## C₇H₇CoNO₆ [#15]
HSE06 results
calculated bandgap: 3.8 eV

## RbSbS₂ [#2]
r2SCAN+rVV10 results
calculated bandgap: 2.1 eV

## Mg2Zn2S2SeTe [Pm]
HISS results
calculated bandgap: 3.0 eV

## NaLiPo [#62]
HSE06 results
calculated bandgap: 1.9 eV

## Na2TiTeO6 [R3]
HSE06 results
calculated bandgap: 4.5 eV

## Ca₂(O₂)Cl₃ [#12]
HSE06 results
calculated bandgap: 3.6 eV

## RbIn4I5 [I4/m]
HSE06 results
calculated bandgap: 2.2 eV

## B₂S₂O₉ [#5]
r2SCAN+rVV10 results
calculated bandgap: 7.7 eV

## Rh₂TiTe₃ [#11]
HSE06 results
calculated bandgap: 0.0 eV

## β-Hg(IO₃)₂
r2SCAN+rVV10 results
calculated bandgap: 3.1 eV

## Au₃Ga [#44]
HSE06 results
calculated bandgap: 0.0 eV

## NbMn₈Co₃ [#156]
vdW-DF-C09 results
calculated bandgap: 0.0 eV